* LiIBr2 (P63/mmc): WC cell volume V (8 atoms) 246.7 Å³, volume per atom 30.84 Å³
* Hf3N5Zr2 (No. 166): MACE-MPA-0 (machine-learned potential) cell volume V (hexagonal axes) 356.8 Å³, number of formula units Z 3
* BiCu16ISi7Te31Zn8 (No. 8): HSEsol cell volume V 3386 Å³, number of atoms in the cell 128
* K2O6TiW (No. 225): r2SCAN+rVV10 cell volume V 474.0 Å³, number of atoms in the cell 40